At the HSE06 level, triclinic Ni₃(AsO₄)₂ (P1̄, #2) shows a calculated minimum direct band gap of 4.11 eV. According to HSE06, trigonal FrAl(SO₄)₂ (P3̄, #147) has a calculated minimum direct band gap of 7.50 eV, a calculated fundamental gap including spin–orbit effects of 7.35 eV and a calculated E_g^dir (with SOC) of 7.50 eV. At the r2SCAN+rVV10 level, Rb2Na2TeS (P4mm) shows a calculated minimum direct band gap of 2.52 eV and a calculated fundamental gap including spin–orbit effects of 2.28 eV. According to HSE06, BaMgZnS3 (Cmcm) has a calculated minimum direct band gap of 3.40 eV and a calculated fundamental gap including spin–orbit effects of 3.15 eV.